Simulation summary

HSE06 predicts that Ba3TeO6 (R-3, rhombohedral) has a calculated E_g (direct) of 5.47 eV.
r2SCAN+rVV10 with HSE06 band edges gives S vacancy in Nb3SBr7 (P3m1) (in the growth that favours it most) a formation energy (E_F = E_g/2) of 1.95 eV.